We ran r2SCAN+rVV10 on K<sub>2</sub>O<sub>2</sub> (Cmce) and found that its magnetic moment is 0.00 μB per formula unit.
We ran PBEsol+SOC on MnFe<sub>5</sub>Ga<sub>4</sub> (P4/mmm) (remark: another spin order may be lower) and found that its magnetic moment is 4.43 μB/formula unit.
We ran N12 on MnRu<sub>2</sub>Al (R-3m) and found that its total spin moment is 0.00 μB per formula unit.
When Sc4Ga3Al (Pmm2) is calculated with r2SCAN, the net moment per formula unit is 0.7 μB.
We ran r2SCAN on InPaF6 (I4) and found that its magnetic moment per formula unit is 0.00 μB.
When CoNiF<sub>4</sub> (Cmmm) is calculated with mBJ, the magnetic moment is 1.00 μB/formula unit.
When Cu2(SeO4)F2 (Ccce) is calculated with r2SCAN+rVV10, the net magnetic moment is 0.00 μB per formula unit.
We ran r2SCAN on Pt<sub>7</sub>AsS<sub>13</sub> (P2/m) and found that its net magnetic moment is 0.00 μB per formula unit.
We ran r2SCAN+rVV10 on CsSrAl5Sn (P4/nmm) and found that its magnetic moment is 0.00 μB/formula unit.
When RaCu4SnSe4 (Amm2) is calculated with HSE06, the total magnetic moment is 0.00 μB/formula unit.
We ran r2SCAN on HfRhAl (Pnma) and found that its total spin moment per formula unit is 0.00 μB.
When La<sub>8</sub>CoPt<sub>2</sub> (C2/m) is calculated with r2SCAN, the total magnetic moment per formula unit is 0.72 μB.
When V<sub>12</sub>Al<sub>3</sub>Sn (Pmmm) is calculated with r2SCAN, the total magnetic moment per formula unit is 0.00 μB.
We ran PBE on LiHoPtSn (F-43m) (remark: 4f moments left out) and found that its total magnetic moment per formula unit is 0.00 μB.
When KAuI<sub>2</sub> (Pnma) is calculated with r2SCAN+rVV10, the total magnetic moment per formula unit is 0.00 μB.
When chalcopyrite MgSiN<sub>2</sub> (I-42d) is calculated with r2SCAN, the magnetic moment is 0.00 μB per formula unit.
We ran r2SCAN on Ca<sub>2</sub>HoTaO<sub>6</sub> (P2<sub>1</sub>/c) (remark: 4f moments left out) and found that its net moment is 0.00 μB per formula unit.
When Ba4Bi2S7 (R-3m) is calculated with r2SCAN+rVV10, the total spin moment per formula unit is 0.00 μB.
When α-LaB<sub>3</sub>O<sub>6</sub> is calculated with r2SCAN+rVV10, the total spin moment is 0.00 μB/formula unit.
When SrCaNi2P2 (P-6m2) is calculated with r2SCAN, the net moment is 0.00 μB per formula unit.
When Hf<sub>2</sub>TiVO<sub>8</sub> (C222) is calculated with LDA (remark: another spin order may be lower), the total magnetic moment is 0.96 μB per formula unit.
We ran r2SCAN on monoclinic O₄ReTi (C2/m) and found that its net moment is 0.00 μB/formula unit.
We ran r2SCAN on YB<sub>2</sub>C<sub>2</sub> (P4/mbm) and found that its net magnetic moment per formula unit is 0.00 μB.
We ran EV93 on TiMnCrO<sub>6</sub> (P312) (remark: not the ground state) and found that its net magnetic moment is 5.00 μB per formula unit.
We ran PBEsol on PaRhSn (F-43m) and found that its magnetic moment per formula unit is 0.00 μB.
When Cu<sub>3</sub>MgCoO<sub>6</sub> (C2) is calculated with r2SCAN, the net moment is 0.00 μB per formula unit.
When TlCuS (P4/nmm) is calculated with r2SCAN+rVV10, the total spin moment is 0.00 μB/formula unit.
When Mg<sub>3</sub>O(OH)<sub>4</sub> (P-3m1) is calculated with r2SCAN+rVV10, the total magnetic moment per formula unit is 0.00 μB.
We ran HSEsol on RbCaAs (P4/nmm) and found that its total magnetic moment is 0.00 μB per formula unit.
We ran r2SCAN+rVV10 on Na<sub>2</sub>Bi<sub>2</sub>V<sub>3</sub>F<sub>17</sub> (P-1) and found that its net magnetic moment is 0.00 μB per formula unit.
When FeP<sub>4</sub>O<sub>11</sub> (P-1) is calculated with r2SCAN+U (remark: the magnetic order is undecided), the magnetic moment per formula unit is 0.00 μB.
When Li<sub>3</sub>WO<sub>3</sub>N (Pc) is calculated with r2SCAN, the net moment is 0.00 μB/formula unit.